DFT results

Calculations on SrCuAu11 (space group C2/m) with DFT-r2SCAN yield an energy above hull of 10 meV/atom, a cohesive energy of 3.56 eV/atom, a states at Fermi level of 0.24 per eV per atom, an unenhanced Sommerfeld coefficient of 7.4 mJ/(mol K²), a density of 15.72 g/cm³ and a formation energy with spin-orbit coupling of -0.223 eV/atom.
Calculations on MnPt12Zn3 (space group P4/mmm) with DFT-r2SCAN yield an energy above hull of 0.0 meV/atom, a cohesive energy of 5.14 eV/atom, a states at Fermi level of 0.77 per eV per atom, an unenhanced Sommerfeld coefficient of 29.1 mJ/(mol K²), a density of 18.17 g/cm³ and a formation energy with spin-orbit coupling of -0.382 eV/atom.
Calculations on SrCa2Ni9 (space group R-3m) with PBEsol+DMFT yield an electronic heat capacity coefficient γ of 70.85 mJ/(mol K²).
With r²SCAN, harmonic, we obtain for silicon(IV) oxide (SiO2) (space group R-3c) a ratio of the lowest phonon gap's upper edge to its lower (1 if there is no gap) by r2SCAN of 1.26, a zero-point energy by r2SCAN of 105.6 meV per atom and a vibrational entropy at 298 K by r2SCAN of 38.7 J/(mol K). Experimentally, SiO2 (phase not stated) has a standard entropy of 43.5 J/(mol K) (298 K).
Calculations on Zr2TiPd4As4 (space group Pm) with DFT-r2SCAN yield an energy above hull of 18 meV/atom, a cohesive energy of 4.85 eV/atom, a states at Fermi level of 0.14 per eV per atom, an unenhanced Sommerfeld coefficient of 3.6 mJ/(mol K²) and a density of 8.10 g/cm³.
With DFT-r2SCAN, we obtain for Sr2Cu2Zn3 (space group C2/m) an energy above hull of 27 meV/atom, a cohesive energy of 2.43 eV/atom, a states at Fermi level of 0.50 per eV per atom, an unenhanced Sommerfeld coefficient of 8.33 mJ/(mol K²) and a density of 5.63 g/cm³.
Calculations on Sc2MgNi3 (space group P4/mmm) with DFT-r2SCAN yield an energy above hull of 52 meV/atom, a cohesive energy of 4.30 eV/atom, a states at Fermi level of 0.58 per eV per atom, an unenhanced Sommerfeld coefficient of 8.22 mJ/(mol K²) and a density of 5.35 g/cm³.
With DFT-r2SCAN, we obtain for LuP3O9 (space group Cc) a vibrational entropy (50 K) of 22 J/(mol K), a vibrational entropy (100 K) of 66 J/(mol K), a vibrational entropy (200 K) of 152 J/(mol K), a vibrational entropy (298 K) of 224 J/(mol K), a vibrational entropy (600 K) of 393 J/(mol K) and a vibrational entropy (1000 K) of 541 J/(mol K).
Calculations on the (110) face of Hf4Pd (space group I4/mmm) (4.5 Å film) with PBEsol+DMFT yield an electronic heat capacity coefficient γ of 10.740 mJ/(mol K²).
With DFT-r2SCAN, we obtain for Ta6CrRu (space group I4/mmm) an energy above hull of 33 meV/atom, a cohesive energy of 7.33 eV/atom, a states at Fermi level of 0.57 per eV per atom, an unenhanced Sommerfeld coefficient of 10.72 mJ/(mol K²), a density of 15.49 g/cm³ and a formation energy with spin-orbit coupling of -0.148 eV/atom.
With DFT-r2SCAN, we obtain for Heusler Ni2VGa an isochoric heat capacity (50 K) of 28.4 J/(mol K), an isochoric heat capacity (100 K) of 62.4 J/(mol K), an isochoric heat capacity (200 K) of 87.2 J/(mol K), an isochoric heat capacity (298 K) of 93.6 J/(mol K), an isochoric heat capacity (600 K) of 98.4 J/(mol K) and an isochoric heat capacity (1000 K) of 99.2 J/(mol K).
With DFT-r2SCAN, we obtain for Sc5CSe4 (space group I4/m) an energy above hull of 30 meV/atom, a cohesive energy of 5.43 eV/atom, a states at Fermi level of 0.45 per eV per atom, an unenhanced Sommerfeld coefficient of 10.6 mJ/(mol K²) and a density of 4.81 g/cm³.
With DFT-r2SCAN, we obtain for La2Ni4AgAs3 (space group P-4m2) an energy above hull of 78 meV/atom, a cohesive energy of 4.55 eV/atom, a states at Fermi level of 0.47 per eV per atom, an unenhanced Sommerfeld coefficient of 11.2 mJ/(mol K²) and a density of 8.13 g/cm³.
With DFT-r2SCAN, we obtain for CrSbTe (space group P213) an isochoric heat capacity (50 K) of 26.1 J/(mol K), an isochoric heat capacity (100 K) of 51.9 J/(mol K), an isochoric heat capacity (200 K) of 67.5 J/(mol K), an isochoric heat capacity (298 K) of 71.4 J/(mol K), an isochoric heat capacity (600 K) of 73.8 J/(mol K) and an isochoric heat capacity (1000 K) of 74.4 J/(mol K).
Calculations on Mg2TaAlB8 (space group P6/mmm) with r²SCAN, harmonic yield a ratio of the lowest phonon gap's upper edge to its lower (1 if there is no gap) by r2SCAN of 1, a zero-point energy by r2SCAN of 94.8 meV per atom and a vibrational entropy at 298 K by r2SCAN of 142 J/(mol K).
With DFT-r2SCAN, we obtain for Cu2GaAlSe4 (space group I-42m) a vibrational entropy (50 K) of 35.2 J/(mol K), a vibrational entropy (100 K) of 100.0 J/(mol K), a vibrational entropy (200 K) of 204.8 J/(mol K), a vibrational entropy (298 K) of 276.8 J/(mol K), a vibrational entropy (600 K) of 411.2 J/(mol K) and a vibrational entropy (1000 K) of 512.0 J/(mol K).
Calculations on VCrB (space group Pnma) with DFT-r2SCAN yield an energy above hull of 117 meV/atom, a cohesive energy of 5.28 eV/atom, a states at Fermi level of 0.42 per eV per atom, an unenhanced Sommerfeld coefficient of 2.97 mJ/(mol K²) and a density of 6.39 g/cm³.
Calculations on the (100) surface of LaRu2Ge2 (space group I4/mmm) (4.3 Å film) with PBEsol+DMFT yield an electronic heat capacity coefficient γ of 22.065 mJ/(mol K²).
Calculations on Pa2H2SeS2 (space group R-3m) with r²SCAN+rVV10 yield an energy above hull of 54 meV/atom, a cohesive energy of 5.25 eV/atom, a states at Fermi level of 0.59 per eV per atom, an unenhanced Sommerfeld coefficient of 9.80 mJ/(mol K²), a density of 7.57 g/cm³ and a formation energy with spin-orbit coupling of -1.365 eV/atom.
Calculations on HgAlSe2 (space group I4/mcm) with r²SCAN+rVV10 yield an energy above hull of 89 meV/atom, a cohesive energy of 3.10 eV/atom, a states at Fermi level of 0.29 per eV per atom, an unenhanced Sommerfeld coefficient of 2.72 mJ/(mol K²), a density of 6.52 g/cm³ and a formation energy with spin-orbit coupling of -0.614 eV/atom.
With r²SCAN+rVV10, we obtain for Ca3Au2Sb2 (space group C2/m) an energy above hull of 59 meV/atom, a cohesive energy of 3.77 eV/atom, a states at Fermi level of 0.32 per eV per atom, an unenhanced Sommerfeld coefficient of 5.32 mJ/(mol K²), a density of 6.86 g/cm³ and a formation energy with spin-orbit coupling of -0.937 eV/atom.
With DFT-r2SCAN, we obtain for Ta4Ir5 (space group I4/mmm) an energy above hull of 34 meV/atom, a cohesive energy of 8.14 eV/atom, a states at Fermi level of 0.61 per eV per atom, an unenhanced Sommerfeld coefficient of 13.05 mJ/(mol K²), a density of 19.72 g/cm³ and a formation energy with spin-orbit coupling of -0.651 eV/atom.
Calculations on Sc4Co2RuGa (space group R-3m) with DFT-r2SCAN yield an energy above hull of 14 meV/atom, a cohesive energy of 4.82 eV/atom, a states at Fermi level of 0.36 per eV per atom, an unenhanced Sommerfeld coefficient of 6.88 mJ/(mol K²) and a density of 5.81 g/cm³.
Calculations on LiWPt6 (space group P4/mmm) with DFT-r2SCAN yield an energy above hull of 0.0 meV/atom, a cohesive energy of 5.85 eV/atom, a states at Fermi level of 0.52 per eV per atom, an unenhanced Sommerfeld coefficient of 9.84 mJ/(mol K²), a density of 19.12 g/cm³ and a formation energy with spin-orbit coupling of -0.372 eV/atom.
Calculations on the (100) face of LaCo2P2 (space group P4/nmm) (8.0 Å film) with PBEsol+DMFT yield an electronic heat capacity coefficient γ of 8.715 mJ/(mol K²).
With PBEsol+DMFT, we obtain for VSb4 (space group C2/c) an electronic heat capacity coefficient γ of 18.445 mJ/(mol K²).
With PBEsol+DMFT, we obtain for SrLaCoH6 (space group F-43m) an electronic heat capacity coefficient γ of 24.534 mJ/(mol K²).
With r²SCAN+U, we obtain for γ-manganese(IV) oxide (MnO2) (space group C2/m) a vibrational entropy (50 K) of 0.9 J/(mol K), a vibrational entropy (100 K) of 5.4 J/(mol K), a vibrational entropy (200 K) of 21.3 J/(mol K), a vibrational entropy (298 K) of 38.7 J/(mol K), a vibrational entropy (600 K) of 81.0 J/(mol K) and a vibrational entropy (1000 K) of 116.7 J/(mol K). Experiment gives MnO2 (pyrolusite, β, P42/mnm) a standard entropy of 53.05 J/(mol K).
Calculations on amorphous 65Al2O3-24P2O5-11B2O3 (mol%) with r²SCAN+rVV10 (remark: a learned potential made the glass) yield a vibrational entropy at 300 K of 1.65 k_B per atom and a zero-point energy of 101 meV/atom.
With PBEsol+DMFT, we obtain for the (001) face of CrIrCo2 (space group Cmcm) (8.0 Å film) an electronic heat capacity coefficient γ of 26.572 mJ/(mol K²).
Calculations on NbW2MoS8 (space group Pmm2) (+1.2% shear strain between [001] and [100]) with PBEsol+DMFT yield an electronic heat capacity coefficient γ of 6.77 mJ/(mol K²).
With DFT-r2SCAN, we obtain for magnesium tetraboride (MgB4) (space group Pnma) a density at 300 K of 2.49 g/cm³, a static bulk modulus of 162 GPa, a bulk modulus at 0 K of 156 GPa, a bulk modulus at 300 K of 155 GPa, a heat capacity at constant pressure at 300 K of 69.5 J/(mol K) and a specific heat at 300 K of 1.03 J/(g K). In the lab, MgB4 (Pnma) shows a density of 2.495 g/cm³ (pycnometry) and a heat capacity of 70.333 J/(mol K) (powder, 298.15 K, low-temperature calorimetry).